## Na₂Ti₂As₂O in I4/mmm, #139
vdW-DF2 results
spin moment of Ti: 0.39 μB